DFT results

crystal & symmetry & case & theory & result \\
\hline
bismuth trisulfide & C2/m & - & HSE06 + spin-orbit coupling & intrinsic Seebeck coefficient along the least conductive principal axis at room temperature -598 uV/K; intrinsic Seebeck coefficient along the least conductive principal axis at 600 K 298 uV/K; intrinsic Seebeck coefficient along the least conductive principal axis at 900 K 276 uV/K \\
SnSTe & F$\bar{4}$3m & - & LDA & density of states within about 0.4 eV of the Fermi energy 0.350 states/eV per atom \\
LaZrO2N & Pnma & at 300 K & r2SCAN & lattice component of thermal conductivity (κ$_l$) 3.6 W/m-K; lattice thermal conductivity κ$_l$ in the absence of isotopic disorder 3.6 W/m-K; lattice contribution to the thermal conductivity with 100 nm grains 2.7 W/m-K; phonon thermal diffusivity D$_{ph}$ 1.5 mm²/s; C$_V$ per unit volume 2.40 MJ/(m³ K); heat-capacity-weighted anharmonic linewidth (% of frequency) 3.6 \\
ordered CdTe$_{0.75}$Se$_{0.25}$ & R3m & Te monovacancy (VTe), Wyckoff position 3a at (0, 0, 0.94), chemical potentials most favourable to the defect & r²SCAN+rVV10 with HSE06 band edges & formation energy in the +2 charge state with the Fermi level at the valence band maximum 0.29 eV; formation energy in the 0 charge state with the Fermi level at the valence band maximum 1.50 eV; formation energy in the -1 charge state with the Fermi level at the valence band maximum 2.96 eV; formation energy in the -2 charge state with the Fermi level at the valence band maximum 4.28 eV \\